Calculated properties

Task: estimate the r²SCAN+rVV10 result for Sc2MnRb3Se6 (C2/m, monoclinic).
Answer: field gradient Vzz (Mn) -1.56 ×10²¹ V/m², field gradient's asymmetry (Mn) 0.11, quadrupole coupling size (Mn) 12.5 MHz, highest NQR line (Mn) 3.73 MHz, field gradient Vzz (Sc) 1.93 ×10²¹ V/m² and field gradient's asymmetry (Sc) 0.29

Q: What does r²SCAN+D3(BJ) give for C9H7P3 (P-1, triclinic) (remark: doubtful: it includes the strain energy of another functional's geometry)?
A: The formation energy is 0.25 eV/atom.

Q: What does r²SCAN+rVV10 give for SnAgCaTe3 (P2_1/m, monoclinic)?
A: The field gradient Vzz (Ag) is 2.29 ×10²¹ V/m², the field gradient's asymmetry (Ag) is 0.61, the field gradient Vzz (Ca) is -0.52 ×10²¹ V/m², the field gradient's asymmetry (Ca) is 0.93, the quadrupole coupling size (Ca) is 0.514 MHz and the highest NQR line (Ca) is 0.100 MHz.

Q: What does r2SCAN give for the (0 0 1) facet of LuTeBr (Pmmn, orthorhombic)?
A: The surface energy is 0.03 J/m2.

Task: estimate the r2SCAN result for InNi2CoC (P4/mmm, tetragonal).
Answer: log moment slope with log volume 1.91 and hydrostatic bulk modulus 201 GPa

Q: What does r²SCAN shifted to the HSE06 gap give for MoLiNaO4 (Cmcm, orthorhombic)?
A: The onset of direct absorption at 1 per μm is 5.95 eV, the calculated onset above band gap is 0.18 eV, the onset of direct absorption at 10 per μm is 6.02 eV, the direct absorption at 589 nm is 0.00 per μm and the efficiency of an ideal solar cell 0.5 μm thick by direct absorption is 0.0 %.

Q: What does r²SCAN+rVV10 and r²SCAN give for SnSrOSe (Pnma, orthorhombic)?
A: The mean longitudinal polar phonon is 25 meV.

Q: What does r²SCAN+U give for VHfCrO6 (P4_2nm, tetragonal)?
A: The other spins edge below the valence band top is 0.54 eV and the other spins edge above the conduction band bottom is 0.47 eV.

Q: What does PBEsol give for B5P2AsBi2 (C2, monoclinic) (at p = 20 GPa)?
A: The lowest optical phonon at the zone centre (negative if imaginary) is 125.1 cm⁻¹, the mean electronic relative permittivity is 12.24 and the long-wavelength refractive index (mean over directions) is 3.499.

Q: What does r2SCAN give for Co2NiP (I-4)?
A: The magnetisation is 0.31 T and the spin polarisation at Fermi level is -18 %.

Q: What does r²SCAN+rVV10 give for C10H16N4Se3 (P21)?
A: The volume is 10.3 Å³/atom.

Q: What does PBEsol give for Cd2YPO6 (R-3, rhombohedral)?
A: The volume is 11.1 Å³/atom.

Task: estimate the r2SCAN result for FeZnBaKO4 (P-1, triclinic).
Answer: magnetic moment 0.00 μB/atom

Q: What does r²SCAN+U give for Ba3CrHf2O9 (C2/m)?
A: The mean Bader basin volume (Ba) is 21.2 Å³, the mean Bader basin volume (Cr) is 7.0 Å³, the mean Bader basin volume (Hf) is 9.8 Å³ and the mean Bader basin volume (O) is 12.8 Å³.

Task: estimate the r2SCAN result for strontium hafnium oxide (R-3, rhombohedral) (at 600 kelvin).
Answer: lattice thermal conductivity within one 100 nm grain (a) 3.1 W/(m K), lattice thermal conductivity within one 100 nm grain (b) 3.1 W/(m K) and lattice thermal conductivity within one 100 nm grain (c) 2.1 W/(m K)

Q: What does r2SCAN give for SnTl2ZnP4 (I-42m, tetragonal)?
A: The volume is 25.0 Å³/atom.

Q: What does r²SCAN+rVV10 give for SrBi2Ta2O9 (Cmc21)?
A: The nearest neighbours (Ta–O) is 1.90 Å, the nearest neighbours (Bi–O) is 2.05 Å and the nearest neighbours (Sr–O) is 2.51 Å.

Task: estimate the r2SCAN result for 99Ru Mössbauer spectroscopy of RuNiCaGe2 (I-4m2, tetragonal).
Answer: isomer shift against Ru metal (Ru) -0.41 mm/s, quadrupole coupling (Ru) -0.19 mm/s, field gradient Vzz (Ru) -2.49 ×10²¹ V/m² and field gradient's asymmetry (Ru) 0.00

Q: What does r2SCAN give for NiSi3P3 (P2_1, monoclinic)?
A: The mean Bader charge (Ni) is -0.19 e, the mean Bader charge (Si) is 1.43 e and the mean Bader charge (P) is -1.36 e.

Task: estimate the r²SCAN+rVV10 result for the (0 1 0) facet of zirconium triselenide (Cmcm, orthorhombic) (outermost layer 2 Se, subsurface Zr).
Answer: cleavage energy 18.7 meV/Å² and tensile surface stress averaged over directions 0.0 N/m

Task: estimate the r²SCAN+SOC result for n-type carriers in TiZr2Ba3O9 (P-3m1, trigonal).
Answer: Seebeck coefficient at 600 K (doping 1e+18 per cm³) -712 μV/K, Seebeck coefficient at 600 K (doping 1e+19 per cm³) -514 μV/K, Seebeck coefficient at 600 K (doping 1e+20 per cm³) -319 μV/K and Seebeck coefficient at 600 K (doping 1e+21 per cm³) -142 μV/K

Task: estimate the r2SCAN result for langasite-type barium niobium gallium silicate (remark: signs depend on the cell's orientation).
Answer: Pockels coefficient (r11) 1.11 pm/V and Pockels coefficient (r41) 0.22 pm/V

Q: What does r2SCAN give for CuCo3Hf8 (C222, orthorhombic)?
A: The mean Bader basin volume (Hf) is 17.7 Å³, the mean Bader basin volume (Co) is 19.0 Å³ and the mean Bader basin volume (Cu) is 18.6 Å³.

Task: estimate the r2SCAN result for Cu6Pd6Y (Immm, orthorhombic) (remark: metallic, and in good metals electrons carry most of the heat).
Answer: bulk over shear modulus 2.86, longitudinal sound speed 4.83 km/s, transverse sound speed 2.36 km/s, mean sound speed 2.65 km/s, Debye temperature 326 K and minimum lattice thermal conductivity 0.91 W/(m K)

Task: estimate the r2SCAN result for Cr2NdSi2 (I4/mmm, tetragonal) (remark: metallic, and in good metals electrons carry most of the heat).
Answer: bulk over shear modulus 1.37, longitudinal sound speed 5.83 km/s, transverse sound speed 3.55 km/s, mean sound speed 3.92 km/s, Debye temperature 446 K and minimum lattice thermal conductivity 1.0 W/(m K)

Task: estimate the HSE06 result for a S atom occupying an O site in amorphous O0.6667Te0.3333 (averaged over sites) (remark: this method missed its lab check; a learned potential made the glass).
Answer: vertical level above valence band (charge +1 to 0) 2.06 eV, vertical level below conduction band (charge +1 to 0) 1.87 eV, vertical level above valence band (charge -1 to 0) 1.48 eV and vertical level below conduction band (charge -1 to 0) 2.45 eV

Task: estimate the r²SCAN with HSE06 band edges result for Al on Hf's site in Ca6HfO8 (Fm-3m).
Answer: emission width at 300 K (electron capture at charge 0) 0.72 eV

Task: estimate the r2SCAN result for Gd2OSeF2 (P63/m) (at 300 K).
Answer: frequency below which heat is carried (50%) 50 cm-1 and frequency below which heat is carried (90%) 132 cm-1

Task: estimate the r²SCAN+rVV10 result for a Fe atom occupying an Al lattice site (site 3 of 6) in Al6Cu3Ru (P3m1, trigonal) (on 1 of 24 sublattice sites).
Answer: density of states within about 0.4 eV of the Fermi level 0.234 states/eV per atom, spin polarisation near the Fermi level -2.35 %, net spin moment of the cell 3.744 μB and largest spin moment on one atom 3.261 μB

Task: estimate the r2SCAN result for Fe2MoB (Cmcm, orthorhombic).
Answer: resistivity times mean free path along worst axis 26.0 ×10⁻¹⁶ Ω m²

Task: estimate the r²SCAN+rVV10 result for tetragonal Si3Ge(210) [diamond structure (310)] on top of tetragonal PZT 50/50 (100) [perovskite (110)].
Answer: work of separation 1.84 J/m², shortest distance across 1.68 Å and interface dipole 2.87 eV

Task: estimate the r2SCAN result for Pb2AsI (R-3m, rhombohedral).
Answer: volume 33.3 Å³/atom